Simulation summary

crystal  symmetry  case  method  result
triclinic Pr3Rb3P4S16  P-1, No. 2  Rb-on-Pr antisite, site 2i at 0.26 0.72 0.26  r²SCAN+rVV10 with HSE06 band edges  number of unpaired non-4f electrons (q = 0) 0.00; number of unpaired non-4f electrons (q = -1) 1; number of unpaired non-4f electrons (q = -2) 0.00
monoclinic Pr2(HPO3)3·H2O  P21/c, No. 14  Zr substituting for Pr, site 4e at 0.09 0.21 0.46  r²SCAN with HSE06 band edges  number of unpaired non-4f electrons (q = +1) 0.00; number of unpaired non-4f electrons (q = 0) 1; number of unpaired non-4f electrons (q = -1) 2